Computed values

* Na$_{4}$Np$_{3}$PuTe$_{8}$ (sodium neptunium plutonium telluride) (#166): HSE06 calculated band gap E$_{g}$ 1.26 eV
* Ba24Bi15SbO64 (R3m): HSE06 calculated band gap E$_{g}$ 2.98 eV